First-principles data

AuAg4In (space group P2/m) by HSE03 → volume of the unit cell (Z = 1) 110.2 Å³, volume per atom 18.37 Å³
trigonal Cu2MgSe2 (space group P-3m1, No. 164) by DFT (r2SCAN) → volume of the unit cell (5 atoms) 88.90 Å³, volume per atom 17.78 Å³
monoclinic MgSb2F8 (space group C2/m, No. 12) by PET-MAD-S 1.6+D3(BJ) (machine-learned potential) → volume of the unit cell 306.5 Å³, number of atoms in the cell 22
tetragonal VRu2Si (space group P42/mmc, No. 131) by MACE-MPA-0 (machine-learned potential) → volume of the unit cell (Z = 4) 208.3 Å³, volume per atom 13.02 Å³
Li2BaI4 (space group P-42m) by PET-OMAD-S (machine-learned potential) → volume of the unit cell (7 atoms) 308.8 Å³, volume per atom 44.12 Å³
NbPtSn (space group F-43m) by DFT-PBE → volume of the unit cell 251.0 Å³, number of formula units Z 4, volume per atom 20.92 Å³
orthorhombic V2RuSi (space group Ama2, No. 40) by DFT (r2SCAN) → volume of the unit cell 203.8 Å³, number of atoms in the cell 16
tetragonal Ru2CuAl (space group I-4m2, No. 119) by DFT (LDA) → volume of the unit cell 102.2 Å³, number of atoms in the cell 8
monoclinic NaAuGeSe2 (space group P2/c, No. 13) by DFT-PBEsol → volume of the unit cell (10 atoms) 244.2 Å³
fcc copper by rev-vdW-DF2 → volume of the unit cell (4 atoms) 46.96 Å³
rhombohedral K4HCl2 (space group R-3m, No. 166) by r2SCAN+rVV10 → volume of the unit cell (hexagonal axes, Z = 3) 703.7 Å³
hexagonal NbMoS4 (space group P-6m2, No. 187) by rev-vdW-DF2 → volume of the unit cell 111.1 Å³, number of formula units Z 1
hexagonal Mn2CoN (space group P-6m2, No. 187) by DFT (r2SCAN) (remark: doubtful: the run may have ended in a false, metastable or unconverged electronic or spin state) → volume of the unit cell 37.51 Å³, number of formula units Z 1
Ba3Gd2P4S16 (space group Pbcn) by rVV10 → volume of the unit cell 2535 Å³, number of formula units Z 4, volume per atom 25.35 Å³
orthorhombic TaSi (space group Cmmm, No. 65) by MACE-MPA-0 (machine-learned potential) → volume of the unit cell (Z = 2) 62.02 Å³
B1 indium monoselenide by PBE+D3(BJ) → volume of the unit cell (8 atoms) 198.9 Å³
trigonal Er2SiBr2 (space group P-3m1, No. 164) by HSE06+D3 → volume of the unit cell 133.6 Å³, number of atoms in the cell 5
orthorhombic ZrTiSi (space group Fmmm, No. 69) by hybrid DFT (HSE06) → volume of the unit cell 413.1 Å³, number of atoms in the cell 24, volume per atom 17.21 Å³
orthorhombic ordered Sn0.25Ge0.5Si0.25 (space group Pmm2, No. 25) by DFT-PBEsol → volume of the unit cell (4 atoms) 99.29 Å³
tetragonal Pt2CuZn (space group P4/mmm, No. 123) by AM05 → volume of the unit cell (4 atoms) 53.94 Å³
Ni2SbTe2 (space group P63/mmc) by DFT-PBE → volume of the unit cell (Z = 2) 216.8 Å³, volume per atom 21.68 Å³
monoclinic YHOS (space group P21/m, No. 11) by DFT-PBEsol → volume of the unit cell (8 atoms) 120.0 Å³
tetragonal Cd2BeS2Te (space group I-4m2, No. 119) by SevenNet-l3i5 (machine-learned potential) → volume of the unit cell (Z = 2) 296.1 Å³
monoclinic TaPt3Ni (space group C2/c, No. 15) by SevenNet-0 (machine-learned potential) → volume of the unit cell 303.9 Å³, number of formula units Z 4
rhombohedral FePd (iron palladium) (space group R-3m, No. 166) by SevenNet-0 (machine-learned potential) → volume of the unit cell (hexagonal axes) 82.88 Å³, number of formula units Z 3
rhombohedral Ta2BeCo3 (space group R-3m, No. 166) by DFT (r2SCAN) → volume of the unit cell (hexagonal axes, 18 atoms) 215.9 Å³
LiCuAl2S4 (space group Pc) by DFT (r2SCAN) → volume of the unit cell 304.8 Å³, number of atoms in the cell 16
rhombohedral KMnRhS3 (space group R-3m, No. 166) by DFT (r2SCAN) → volume of the unit cell (hexagonal axes, 36 atoms) 729.0 Å³
SrIr2GaSi (space group P4/nmm) by DFT (r2SCAN) → volume of the unit cell 180.6 Å³, number of formula units Z 2
cubic Cu3In (space group Fm-3m, No. 225) by r2SCAN+rVV10 → volume of the unit cell (Z = 4) 218.1 Å³
orthorhombic LuSbO4 (space group Cmmm, No. 65) by DFT (LDA) → volume of the unit cell 148.9 Å³, number of formula units Z 2
tetragonal Pb2FeTaO6 (lead iron tantalate) (space group P4/mmm, No. 123) by DFT-PBE (remark: not the ground state) → volume of the unit cell 131.1 Å³, number of formula units Z 1